DFT results

BaRuAs (P4/nmm), +2% biaxial strain parallel to (001), zero out-of-plane strain by HSE06 → frequency of the lowest Γ-point optical mode (negative values denote imaginary frequencies) 61.28 cm-1
ordered InAl0.5Ga0.5Se3 (P1), pressure: 6 GPa by r2SCAN → frequency of the lowest Γ-point optical mode (negative values denote imaginary frequencies) 46.56 cm-1, one-third of the trace of the high-frequency dielectric tensor 7.288, mean long-wavelength refractive index 2.700
CrIr5 (Cmmm), on the lattice of CrCu5 by MACE-MPA-0 (machine-learned potential) → frequency of the lowest Γ-point optical mode (negative values denote imaginary frequencies) 141.7 cm-1
Ag2RhO2F (P-3m1) by SOGGA11 → frequency of the lowest Γ-point optical mode (negative values denote imaginary frequencies) -43.38 cm-1
TaCo3Zn2 (P4/mmm) by HSEsol (remark: doubtful: the cell isn't fully relaxed) → frequency of the lowest Γ-point optical mode (negative values denote imaginary frequencies) -180.3 cm-1
PdPt3Zn4 (P4/mmm) by r2SCAN → frequency of the lowest Γ-point optical mode (negative values denote imaginary frequencies) 52.59 cm-1
Co2B (I4/mcm), (001) plane strained biaxially by +1.6% by PBEsol → frequency of the lowest Γ-point optical mode (negative values denote imaginary frequencies) 165.1 cm-1
BaMgAuGa2 (Imm2) by PET-OMat-S (machine-learned potential) → frequency of the lowest Γ-point optical mode (negative values denote imaginary frequencies) 59.86 cm-1
HgI (I4/mmm) by rVV10 → frequency of the lowest Γ-point optical mode (negative values denote imaginary frequencies) 15.22 cm-1
RhPtAl2 (Fm-3m) by SevenNet-0 (machine-learned potential) → frequency of the lowest Γ-point optical mode (negative values denote imaginary frequencies) 46.99 cm-1
Mg2Sc2Pt4B (I4/mmm) by PET-OMat-S (machine-learned potential) → frequency of the lowest Γ-point optical mode (negative values denote imaginary frequencies) -37.79 cm-1
InGa4PAs4 (R3m), at 1 GPa by PBEsol → frequency of the lowest Γ-point optical mode (negative values denote imaginary frequencies) 35.87 cm-1
LaMg6In2 (P4/mmm) by PBEsol → frequency of the lowest Γ-point optical mode (negative values denote imaginary frequencies) 59.07 cm-1
CdPbGeO4 (Pmc21), -0.8% biaxial strain in the (100) plane by r2SCAN → frequency of the lowest Γ-point optical mode (negative values denote imaginary frequencies) 63.23 cm-1
ReNi5 (P-62m) by PET-OMat-S (machine-learned potential) → frequency of the lowest Γ-point optical mode (negative values denote imaginary frequencies) 139.1 cm-1
NaNbS3 (R-3) by vdW-DF-cx → frequency of the lowest Γ-point optical mode (negative values denote imaginary frequencies) 63.12 cm-1
CaCd4Zn2 (I4/mmm) by PBEsol → frequency of the lowest Γ-point optical mode (negative values denote imaginary frequencies) 44.96 cm-1, phonon-limited in-plane resistivity ρab at 300 K 14.80 μΩ-cm, phonon resistivity ρph parallel to c at T = 300 K 13.15 μΩ-cm, total EPC strength λ 0.392, 300 K electron mean free path 11.04 nm
CuAgCdSnS4 (I-4) by r2SCAN → frequency of the lowest Γ-point optical mode (negative values denote imaginary frequencies) 44.31 cm-1
CaSF (C2/m), lattice fixed to that of BaSF by HSEsol+SOC → frequency of the lowest Γ-point optical mode (negative values denote imaginary frequencies) -74.02 cm-1
Ga2AsSb (Cm), +1.5% uniaxial strain along [100] by PBEsol → frequency of the lowest Γ-point optical mode (negative values denote imaginary frequencies) 46.29 cm-1
Mg2AgZn2Hg (C2/m) by HISS → frequency of the lowest Γ-point optical mode (negative values denote imaginary frequencies) 13.40 cm-1
Ni3Al2Sn (P-3m1) by MACE-MPA-0 (machine-learned potential) → frequency of the lowest Γ-point optical mode (negative values denote imaginary frequencies) 104.3 cm-1
ordered Sb2S2.5Te0.5 (C2/m) by PBEsol → frequency of the lowest Γ-point optical mode (negative values denote imaginary frequencies) -95.97 cm-1
Pt5ZnSe (P4/mmm) by PBEsol → frequency of the lowest Γ-point optical mode (negative values denote imaginary frequencies) 65.87 cm-1, phonon-limited in-plane resistivity ρab at 300 K 35.09 μΩ-cm, phonon resistivity ρph parallel to c at T = 300 K 44.26 μΩ-cm, total EPC strength λ 0.407, 300 K electron mean free path 6.850 nm